Calculated properties

We ran DFT (r2SCAN) on ScCu₅Al₇ (Imm2, orthorhombic) and found that its formation energy relative to the convex hull is 0.0 meV per atom, its crystal binding energy relative to isolated atoms is 4.09 eV/atom, its Fermi-level density of states is 0.23 per eV per atom, its bare electronic specific heat coefficient γ is 7.2 mJ/(mol K²) and its volumetric mass density is 4.96 g/cm³.
When a-FeSiB (atomic ratio Fe:Si:B = 80:6:14) is calculated with DFT (r2SCAN) (remark: a learned potential made the glass), the lattice vibrational entropy at 300 K is 3.09 k_B per atom and the zero-point vibrational energy is 46.6 meV per atom.
We ran r²SCAN+rVV10 on melt-quenched amorphous Si:H (66 at.% Si and 34 at.% H, mass density 2.218 g cm⁻³) (remark: a learned potential made the glass) and found that its lattice vibrational entropy at 300 K is 1.88 k_B per atom and its zero-point vibrational energy is 112 meV per atom.
When LaAu₂Si₂ (I4/mmm, tetragonal) (element: Au) is calculated with r²SCAN, harmonic, at constant volume, the r²SCAN-calculated harmonic lattice heat capacity C_v at 298 K is 117.0 J/(mol K).
We ran DFT (r2SCAN) on Ca₄LuO(BO₃)₃ (Cm, monoclinic) and found that its isochoric molar heat capacity at 50 K is 45 J/(mol K), its isochoric molar heat capacity at 100 K is 131 J/(mol K), its isochoric molar heat capacity at 200 K is 247 J/(mol K), its isochoric molar heat capacity at 298 K is 308 J/(mol K), its isochoric molar heat capacity at 600 K is 391 J/(mol K) and its isochoric molar heat capacity at 1000 K is 425 J/(mol K).
When TiSnS₃Se (Cm, monoclinic) is calculated with PBEsol+DMFT, the linear specific heat coefficient γ is 2.454 mJ/(mol K²).
We ran PBEsol+DMFT on NbWS₄ (P2/m, monoclinic) and found that its linear specific heat coefficient γ is 9.330 mJ/(mol K²).
When α-SrTa₂O₆ is calculated with r²SCAN, quasi-harmonic to first order, at constant pressure, with the electrons' part, if any, the heat capacity at constant pressure at 300 K (r2SCAN) is 173.7 J/(mol K).
We ran first-order quasi-harmonic phonons in HSE06 (with r²SCAN's k-mesh correction) on FeB-type HfSi and found that its coefficient of linear thermal expansion α_L at 300 K, averaged over directions (HSE06 hybrid functional) is 7.3 ppm/°C, its linear expansion coefficient α averaged over 300–1000 K with the HSE06 hybrid functional is 7.96 ppm/°C, its HSE06 Grüneisen parameter γ at 300 K is 1.59, its thermal pressure coefficient γ_V at 300 K calculated with HSE06 is 3.42 MPa/K, its HSE06 bulk modulus (Reuss average) at 300 K is 154.1 GPa and its heat capacity at constant pressure at 300 K by HSE06 is 44.8 J/(mol K).
We ran r²SCAN+rVV10, harmonic, at constant volume on Pd2Te (Pnma) and found that its r²SCAN-calculated harmonic lattice heat capacity C_v at 298 K is 72.6 J/(mol K).
We ran PBEsol+DMFT on MgV3N (Pm-3m) (on the lattice of MgTi3N) and found that its linear specific heat coefficient γ is 62.30 mJ/(mol K²).
We ran DFT (r2SCAN) on ordered NbW₁.₅Mo₁.₅ (Immm, orthorhombic) and found that its formation energy relative to the convex hull is 28 meV per atom, its crystal binding energy relative to isolated atoms is 6.78 eV/atom, its Fermi-level density of states is 0.42 per eV per atom, its bare electronic specific heat coefficient γ is 3.96 mJ/(mol K²), its volumetric mass density is 13.08 g/cm³ and its ΔE_f with SOC is -0.061 eV/atom.
We ran DFT (r2SCAN) on Pt₄Cu₃ (R3, rhombohedral) and found that its formation energy relative to the convex hull is 38 meV per atom, its crystal binding energy relative to isolated atoms is 5.05 eV/atom, its Fermi-level density of states is 0.83 per eV per atom, its bare electronic specific heat coefficient γ is 13.65 mJ/(mol K²), its volumetric mass density is 16.65 g/cm³ and its ΔE_f with SOC is -0.125 eV/atom.
We ran DFT (r2SCAN) on FeNi₆Zn (P4/mmm, tetragonal) and found that its formation energy relative to the convex hull is 2 meV per atom, its crystal binding energy relative to isolated atoms is 4.39 eV/atom, its Fermi-level density of states is 0.49 per eV per atom, its bare electronic specific heat coefficient γ is 9.28 mJ/(mol K²) and its volumetric mass density is 9.00 g/cm³.
We ran DFT (r2SCAN) on Sr₃Ge₃Si (C2/m, monoclinic) and found that its formation energy relative to the convex hull is 76 meV per atom, its crystal binding energy relative to isolated atoms is 3.65 eV/atom, its Fermi-level density of states is 0.34 per eV per atom, its bare electronic specific heat coefficient γ is 5.67 mJ/(mol K²) and its volumetric mass density is 4.54 g/cm³.
We ran r²SCAN+rVV10 on Au2InTe3 (Cc) and found that its isochoric molar heat capacity at 50 K is 82.8 J/(mol K), its isochoric molar heat capacity at 100 K is 123.6 J/(mol K), its isochoric molar heat capacity at 200 K is 142.2 J/(mol K), its isochoric molar heat capacity at 298 K is 146.4 J/(mol K), its isochoric molar heat capacity at 600 K is 148.8 J/(mol K) and its isochoric molar heat capacity at 1000 K is 149.4 J/(mol K).